{"formula": "Ca2Cu5Si3", "sg": "Ibam", "xc": "r²SCAN", "interband contribution to ε_2 at 3 eV": 7.4, "interband contribution to ε_2 at 5 eV": 7.0}
{"formula": "P4/mmm FePt(001) on I41/a BaWO4(001)", "xc": "r2SCAN+rVV10 with HSE06 band edges", "remark": "this method failed a lab check: a barrier's change between two metals on one substrate", "n-type Schottky barrier [eV]": 1.02, "p-type Schottky barrier [eV]": 5.19}
{"formula": "tetragonal AlAgGeS4", "sg": "#82", "xc": "GGA-PBEsol", "hole effective mass (harmonic mean over directions) [m_e]": 1.215, "median ħω of optical transitions [eV]": 5.492}
{"formula": "β-FeSi2", "case": "aluminum at the silicon position, on the 16g position, fractional coordinates 0.13, 0.04, 0.73", "xc": "r2SCAN with HSE06 band edges", "PL FWHM (300 K, electron capture, initial charge 0) [eV]": 0.27}
{"formula": "RbTlAu2I4", "sg": "I222", "case": "(001) surface, 13.0 Å film", "xc": "GGA-PBEsol", "theoretical smallest direct gap [eV]": 2.397}
{"formula": "rhombohedral SnGe5Pb2", "sg": "#160", "xc": "r²SCAN", "lowest zone-center optical phonon frequency (negative if imaginary) [cm^-1]": 19.65}
{"formula": "NdOCl(001)/AgGaS2(101) interface", "xc": "r2SCAN+rVV10", "ideal work of separation (W_sep) [J/m2]": 0.260, "minimum distance across the interface d_min [angstrom]": 2.79, "dipole-induced potential shift at the interface [eV]": -0.313}
{"formula": "monoclinic VTaSi4", "sg": "#3", "xc": "r²SCAN", "DOS at E_F with SOC [per eV per atom]": 0.41, "cohesive energy including spin-orbit coupling [eV/atom]": 5.56}
{"formula": "orthorhombic C2H6I5SeTa", "sg": "#36", "xc": "MS1", "remark": "doubtful", "hole effective mass (harmonic mean over directions) [m_e]": 1.635}
{"formula": "Rb2Cu2ZrSe4", "sg": "C2/m", "xc": "HSE", "theoretical band-gap energy [eV]": 0.5}
{"formula": "hexagonal Al3Co", "sg": "#194", "case": "+2.25% strain along the [0001] axis, no transverse cell relaxation", "xc": "HSE12s", "theoretical band-gap energy [eV]": 0.0}
{"formula": "monoclinic CaNa2Br4", "sg": "#12", "xc": "PET-OMat-S (machine-learned potential)", "Debye temperature Θ_D from the average sound velocity [K]": 146.2}